B3LYP predicts that ordered SnSe0.5S0.25Te0.25 in Cmmm has a volume of the conventional unit cell (16 atoms) of 480.9 Å³ and a volume per atom of 30.06 Å³.
r2SCAN gives C2 Hf3 Zr1 in R-3m a unit cell volume (hexagonal axes) of 596.5 Å³ and a number of formula units Z of 6.